First-principles data

Task: estimate the N12 result for LuY<sub>2</sub>Fe<sub>3</sub>Co<sub>6</sub> (space group R-3m, #166) (remark: doubtful: it includes the strain energy of another functional's geometry).
Answer: formation energy referenced to the R-3m phases of LuY<sub>2</sub>Fe<sub>9</sub> and LuY<sub>2</sub>Co<sub>9</sub> -47.96 meV per atom